{"compound": "MgPtO₃", "space_group": "R3̄, no. 148", "method": "r2SCAN meta-GGA", "r2SCAN high-frequency relative permittivity": 5.34}